DFT results

With PBE+D3(BJ), we obtain for cubic AlN (F-43m, cubic) a volume of the unit cell (8 atoms) of 83.23 Å³.
With GGA-PBEsol, we obtain for the magnesium mercury zinc telluride Mg2HgZnTe4 (I-42m, tetragonal) a volume of the unit cell of 514.5 Å³ and a number of formula units Z of 2.
Calculations on Cs2PbSb2 (Ibam) with PET-OMAD-S (machine-learned potential) yield a volume of the unit cell (20 atoms) of 940.6 Å³.
Calculations on Ruddlesden-Popper Ba2SnO4 with rigid-ion Morse (force field) yield a volume of the unit cell (Z = 2) of 229.0 Å³.
With HSE, we obtain for MnGa2O4 (Fd-3m) a volume of the unit cell of 601.4 Å³ and a number of atoms in the cell of 56.
Calculations on Lu1 Na1 P2 Se6 (P-31c, trigonal) with r2SCAN+rVV10 yield a volume of the unit cell of 517.0 Å³ and a number of atoms in the cell of 20.
Calculations on the vanadium niobium oxide VNbO4 (Cmm2, orthorhombic) with PET-OMat-S (machine-learned potential) yield a volume of the unit cell of 140.5 Å³ and a number of atoms in the cell of 12.
With r²SCAN, we obtain for the cesium niobium molybdenum oxide CsNbMoO6 (Ima2, orthorhombic) a volume of the unit cell (36 atoms) of 568.1 Å³.
Calculations on Ti3Co2IrAl6 (Cmmm) with rev-vdW-DF2 yield a volume of the unit cell (Z = 2) of 339.2 Å³.
With HSE12s+SOC, we obtain for fluorite-type PtSn2 (Fm-3m) a volume of the unit cell (12 atoms) of 267.4 Å³.
With HSE06+D3, we obtain for YSbBr3Cl3 (R3) a volume of the unit cell (hexagonal axes, Z = 3) of 741.8 Å³.
Calculations on the iron oxide Fe12O13 (P1, triclinic) with r2SCAN+U yield a volume of the unit cell of 260.5 Å³, a number of atoms in the cell of 25 and a volume per atom of 10.42 Å³.